Calculated properties

## Sr2CuO2Br [R-3m, rhombohedral], copper-on-strontium antisite defect (Cu_Sr)
r²SCAN with HSE06 band edges results
unpaired-spin count for q = 0: 1
unpaired-spin count for q = -1: 0.00

## orthorhombic Ta3N5, tantalum monovacancy (V_Ta), 4c site (0, 0.2, 0.25)
r²SCAN with HSE06 band edges results
unpaired-spin count for q = +1: 0.00
unpaired-spin count for q = 0: 1
unpaired-spin count for q = -5: 0.00

## SrAl4O7 [C2/c], Mg on Al's site, site 8f at 0.12 0.44 0.77
r²SCAN with HSE06 band edges results
unpaired-spin count for q = 0: 1
unpaired-spin count for q = -1: 0.00

## AlTaO4 [Pbcn, orthorhombic], substitutional magnesium impurity at the aluminum site (Mg_Al)
r²SCAN with HSE06 band edges results
unpaired-spin count for q = +1: 0.00
unpaired-spin count for q = 0: 1
unpaired-spin count for q = -1: 0.00

## ordered Hf0.5Ti0.5O2 [P-1, triclinic], native titanium interstitial (Ti_i)
r²SCAN with HSE06 band edges results
remark: further charges may be stable
unpaired-spin count for q = +4: 0.00
unpaired-spin count for q = +3: 1
unpaired-spin count for q = +2: 2
unpaired-spin count for q = +1: 1
unpaired-spin count for q = 0: 0.00

## C6H7BrO3 [P212121, orthorhombic], substitutional chlorine impurity at the oxygen site (Cl_O), Wyckoff site 4a, x = 0.18, y = 0.53, z = 0.74
r²SCAN+rVV10 with HSE06 band edges results
unpaired-spin count for q = +1: 0.00
unpaired-spin count for q = 0: 1
unpaired-spin count for q = -1: 0.00

## rutile (TiO2), lithium in an interstitial position (Li_i)
r²SCAN with HSE06 band edges results
remark: further charges may be stable
unpaired-spin count for q = +1: 0.00
unpaired-spin count for q = 0: 1

## CaMgB14 [Imma, orthorhombic], substitutional aluminum impurity at the boron site (Al_B), 16j site at (0.16, 0.06, 0.84)
r²SCAN with HSE06 band edges results
unpaired-spin count for q = +1: 1
unpaired-spin count for q = 0: 0.00

## 2H-MoS2, iron in an interstitial position (Fe_i)
r²SCAN+rVV10 with HSE06 band edges results
unpaired-spin count for q = +2: 4
unpaired-spin count for q = +1: 3
unpaired-spin count for q = 0: 2
unpaired-spin count for q = -1: 1
unpaired-spin count for q = -2: 0.00

## BaSc2Si3O10 [P21/m, monoclinic], substitutional aluminum impurity at the silicon site (Al_Si), site multiplicity 2, Wyckoff letter e, coordinates 0.43 0.25 0.01
r²SCAN with HSE06 band edges results
remark: further charges may be stable
unpaired-spin count for q = 0: 1
unpaired-spin count for q = -1: 0.00

## BeCN2 [I-4m2, tetragonal], substitutional lithium impurity at the beryllium site (Li_Be)
r²SCAN with HSE06 band edges results
remark: further charges may be stable
unpaired-spin count for q = 0: 1
unpaired-spin count for q = -1: 0.00

## Ag2Cd3P10 [R3m, rhombohedral], substitutional selenium impurity at the phosphorus site (Se_P), Wyckoff 9b, (x, y, z) = (0.18, 0.82, 0.24)
r²SCAN with HSE06 band edges results
unpaired-spin count for q = +1: 0.00
unpaired-spin count for q = 0: 1
unpaired-spin count for q = -1: 0.00

## BiGaIr2S6 [P21/m], Bi on Ir's site, site 2e at 0.46 0.25 0.35
r²SCAN with HSE06 band edges results
remark: further charges may be stable
unpaired-spin count for q = +2: 0.00
unpaired-spin count for q = +1: 1
unpaired-spin count for q = 0: 0.00

## cubic ZnTe, tungsten in an interstitial position (W_i)
r²SCAN+rVV10 with HSE06 band edges results
unpaired-spin count for q = +3: 3
unpaired-spin count for q = +2: 2
unpaired-spin count for q = +1: 1
unpaired-spin count for q = 0: 0.00

## RbYO2 [R-3m, rhombohedral], substitutional zirconium impurity at the yttrium site (Zr_Y)
r²SCAN with HSE06 band edges results
remark: further charges may be stable
unpaired-spin count for q = +1: 0.00
unpaired-spin count for q = 0: 1

## monoclinic SrNb2O6, substitutional lanthanum impurity at the strontium site (La_Sr)
r²SCAN with HSE06 band edges results
remark: further charges may be stable
unpaired-spin count for q = +1: 0.00
unpaired-spin count for q = 0: 1

## α-Si3N4 [P31c, trigonal], substitutional calcium impurity at the silicon site (Ca_Si), 6c site (0.08, 0.51, 0)
r²SCAN with HSE06 band edges results
unpaired-spin count for q = -1: 1
unpaired-spin count for q = -2: 0.00

## K2AgSb3O9 [Pn-3, cubic], substitutional tungsten impurity at the antimony site (W_Sb)
r²SCAN with HSE06 band edges results
remark: further charges may be stable
unpaired-spin count for q = +1: 0.00
unpaired-spin count for q = 0: 1

## TaI2Cl2 [Immm], O on Cl's site
r²SCAN+rVV10 with HSE06 band edges results
unpaired-spin count for q = +1: 0.00
unpaired-spin count for q = 0: 1
unpaired-spin count for q = -1: 0.00

## Ho2Si4CN6 [P21/c, monoclinic], nitrogen monovacancy (V_N), site multiplicity 4, Wyckoff letter e, coordinates 0.26 0.53 0.78
r²SCAN with HSE06 band edges results
remark: further charges may be stable
unpaired-spin count for q = +3: 0.00
unpaired-spin count for q = +1: 0.00
unpaired-spin count for q = 0: 1
unpaired-spin count for q = -1: 0.00

## ordered SrZr0.75Ti0.25O3 [P-1, triclinic], oxygen monovacancy (V_O), atomic position 2i: 0.44, 0.49, 0.26
r²SCAN with HSE06 band edges results
remark: further charges may be stable
unpaired-spin count for q = +2: 0.00
unpaired-spin count for q = +1: 1
unpaired-spin count for q = 0: 0.00

## Sr4O(SeO3)Se2 [Pm], S on O's site, site 1b at 0.67 0.5 0.33
r²SCAN with HSE06 band edges results
remark: further charges may be stable
unpaired-spin count for q = +2: 0.00
unpaired-spin count for q = +1: 1
unpaired-spin count for q = 0: 0.00

## Ag2SnSeS2 [Cmc21, orthorhombic], silver-on-tin antisite defect (Ag_Sn)
r²SCAN+rVV10 with HSE06 band edges results
unpaired-spin count for q = +1: 0.00
unpaired-spin count for q = -1: 0.00
unpaired-spin count for q = -2: 1

## YAg2GaS4 [P1, triclinic], substitutional magnesium impurity at the yttrium site (Mg_Y), Wyckoff site 1a, x = 0.38, y = 0.59, z = 0.97
r²SCAN with HSE06 band edges results
unpaired-spin count for q = +1: 0.00
unpaired-spin count for q = 0: 1
unpaired-spin count for q = -1: 0.00